Calculated properties

W(110) on HfO2(100) (polar orthorhombic hafnia structure) by r2SCAN+rVV10 (remark: this method failed a lab check: a work of adhesion's change between two substrates) → ideal work of separation 2.09 J m-2, W$_{adh}$ (upper limit 2 × metal surface energy) 2.09 J m-2, wetting angle 118 degrees
Nb5Cr2 (space group R-3m) by r²SCAN → V/N 16 A^3/atom
In$_3$AsP$_2$ (space group Cc), n-type conduction by HSE06 with spin–orbit coupling → S at carrier concentration 1e+18 cm⁻³ and T = 300 K -163 μV K⁻¹, S at carrier concentration 1e+19 cm⁻³ and T = 300 K -49 μV K⁻¹
Zr-Ru-Cu compound Zr$_6$Ru$_5$Cu (space group Immm) by r²SCAN → Bader partial charge averaged over Zr sites 1.51 e, Bader partial charge averaged over Ru sites -1.64 e, Bader partial charge averaged over Cu sites -0.88 e
CoVO$_3$ (cobalt vanadium oxide) (space group P$\bar{1}$), at 300 K by r2SCAN+U → phonon thermal conductivity along the a axis 11 W/(m K), κ$_L$ along b 9.9 W/(m K), lattice thermal conductivity along the c axis 9.3 W/(m K)
BaCuZn2F8 (space group P-1) by r2SCAN+U → energy above hull (E$_{hull}$) 99 meV per atom, crystallographic density D$_x$ 4.63 g/cm³
Li$_4$NH (space group I4$_1$/a), valence-band holes by HSE06 with spin–orbit coupling → S at carrier concentration 1e+18 cm⁻³ and T = 900 K 852 μV K⁻¹, S at carrier concentration 1e+19 cm⁻³ and T = 900 K 654 μV K⁻¹, S at carrier concentration 1e+20 cm⁻³ and T = 900 K 455 μV K⁻¹, S at carrier concentration 1e+21 cm⁻³ and T = 900 K 258 μV K⁻¹
RbKS (rubidium potassium sulfide) (space group Pnma), sulfur vacancy by HSE06 (remark: further charges may be stable) → (2+/+) level relative to the valence band maximum 1.21 eV, (2+/+) level's depth below the conduction band minimum 2.20 eV, (+/0) level relative to the valence band maximum 2.55 eV, donor ionization energy (+/0) 0.86 eV
RuB (space group P-6m2) by r²SCAN → wavenumber of the most intense Raman band in the region above 50 cm⁻¹ 543 cm^-1, highest Γ-point phonon frequency without LO–TO splitting 543 cm^-1
Ti$_6$SnN (titanium tin nitride) (space group R$\bar{3}$m) by r²SCAN → compression modulus 141 GPa
Cs-Zn-Bi compound Cs$_4$ZnBi$_2$ (space group C222$_1$) by r2SCAN+rVV10 → calculated minimum vertical gap between the valence and conduction bands 1.17 eV, calculated E$_g$ (with SOC) 0.55 eV
monoclinic CaC$_2$-II by r²SCAN → calculated smallest direct gap 2.993 eV
CoSi$_2$(001)/Si$_{0.5}$Ge$_{0.5}$(001) heterojunction with Mo replacing Co at the interface, 1.62×10¹⁴ per cm² by HSE06 (remark: a lone dopant may differ; an idealized interface; the same calculation in r2SCAN failed its lab check) → ΔΦ$_{Bn}$ (doped − undoped) 0.12 eV
Ge$_{26}$S$_{22}$Se$_{52}$ glass by r2SCAN+rVV10 (remark: a learned potential made the glass; this method failed its lab check; its conductivities tend to be low) → AF thermal conductivity at room temperature 0.139 W/(m K), thermal diffusivity at room temperature 0.110 mm²/s
Bi2CoSnO6 (space group P21/c), at 300 K by r2SCAN+U → median heat-carrier MFP 1.9 nm, κ-weighted median phonon speed 1.9 km/s, thermal-conductivity-weighted median phonon lifetime 1.5 ps
UOTe (space group P4/nmm) by r²SCAN → magnitude of the U spin magnetic moment with spin-orbit coupling 1.68 μB, total spin mag. moment incl. SO coupling 1.95 μB per formula unit
Sc-Mg-Pt-Zn compound Sc$_2$MgPt$_4$Zn (space group R$\bar{3}$m) by r²SCAN → N(E$_F$) including spin-orbit coupling 0.48 per eV per atom, atomization energy per atom with SOC 4.99 eV/atom
Sc$_5$Ge$_2$Te$_2$ (space group Cmce) by GGA-PBEsol → shear modulus 48 GPa, tensile modulus 121 GPa
NaLiNi(PO4)F (space group P21/c) by r2SCAN+U → density of states effective mass for electrons 25 m0, effective density of states in the conduction band at room temperature 3.1e+21 cm⁻³, spacing of the two lowest conduction bands in the spin channel of the CBM 0.00 eV, E$_{CBM}$(opposite spin) − E$_{CBM}$ 0.87 eV, m$_h$ 5.3 m0, m*$_{DOS}$,h 3.2 m0
HfCo$_6$Si$_6$ (hafnium cobalt silicide) (space group P6/mmm), (10$\bar{1}$1) face, 7.3 Å film by PET-OMat-S (machine-learned potential) → surface energy σ 2.0 J m-2
Fe2OF3 (space group Cmcm) by r2SCAN+U → hole effective density of states (Nv) at room temperature 1.6e+21 cm⁻³, ΔE to next VB (same spin) 0.32 eV, energy distance to the opposite-spin VBM 1.34 eV
beta-CuB4O7, calculated at 600 K by r²SCAN → median heat-carrier MFP 32 nm, κ-weighted median phonon speed 5.1 km/s, thermal-conductivity-weighted median phonon lifetime 6.9 ps
Cu2HgSnSe2S2 (space group Fmm2), holes by HSE06 with spin–orbit coupling → S at carrier concentration 1e+18 cm⁻³ and T = 900 K -69 μV K⁻¹, S at carrier concentration 1e+19 cm⁻³ and T = 900 K 454 μV K⁻¹, S at carrier concentration 1e+20 cm⁻³ and T = 900 K 318 μV K⁻¹, S at carrier concentration 1e+21 cm⁻³ and T = 900 K 146 μV K⁻¹
SrMg2MnH8 (space group P-3m1) by r²SCAN → net spin moment 0.0 μB per atom
CoAgSn4 (space group P4/mmm) by GGA-PBEsol → out-of-plane (c-axis) ρλ product 11.88 10⁻¹⁶ Ω m²
Ca-Pd-Ag compound Ca$_3$Pd$_3$Ag (space group Cmcm) by r²SCAN → R(450 nm) 43 %, R(550 nm) 53 %, R(633 nm) 54 %, R(650 nm) 54 %
Ba$_3$Er$_4$O$_9$ (barium erbium oxide) (space group R32) by r²SCAN → mean phonon frequency ⟨ω⟩ for Ba atoms 92 cm^-1, mean phonon frequency ⟨ω⟩ for Er atoms 150 cm^-1, mean phonon frequency ⟨ω⟩ for O atoms 353 cm^-1
layered hexagonal MgMoN$_2$ by r²SCAN → electron effective mass in the lightest direction 0.43 m0, vertical energy gap from the conduction band edge to the next band up 0.00 eV, minimum CB to CB+1 separation ΔE$_{min}$ around the CBM 0.00 eV, splitting between the spin-up and spin-down conduction band minima 0.00 eV, m$_h$* along the lightest direction 0.34 m0, maximum eigenvalue of the hole effective-mass tensor 1.11 m0
Rb2Mg(H2P2O7)2·2H2O (space group P-1) by r²SCAN → average QTAIM atomic volume of Rb 27.1 Å^3, average QTAIM atomic volume of Mg 4.6 Å^3, average QTAIM atomic volume of H 1.5 Å^3, average QTAIM atomic volume of P 2.9 Å^3, average QTAIM atomic volume of O 17.5 Å^3
Ru-Pt-Cu-Al compound RuPt$_4$Cu$_2$Al (space group P4/mmm), neutral aluminum-on-copper antisite (next to 4 Al and 8 Pt), 32-atom cell, from the pure elements by r²SCAN → defect formation energy -1.7 eV
Mo$_5$Ge$_3$(100) on top of RbAlF$_4$(001) by r2SCAN+rVV10 with HSE06 band edges (remark: this method failed a lab check: a barrier's change between two metals on one substrate) → n-type SBH 3.97 eV, p-type SBH 5.69 eV
Rb$_2$Zn$_2$AsP (space group P$\bar{6}$m2), carbon replacing phosphorus, in the growth that favours it most by r2SCAN+rVV10 with HSE06 band edges (remark: further charges may be stable) → defect formation energy of the 0 charge state for E$_F$ at the valence band edge 3.64 eV, defect formation energy of the -1 charge state for E$_F$ at the valence band edge 3.74 eV